DFT results

Within r2SCAN+rVV10, YInSe₃ (space group R3m) is found to have an exfoliation energy (E_exf) of 24.4 meV/Å² and an exfoliation energy E_exf (dispersion term omitted) of 10.89 meV/Å².
Within r2SCAN+rVV10, CrTeBr (space group Pmmn) is found to have an exfoliation energy (E_exf) of 17.1 meV/Å².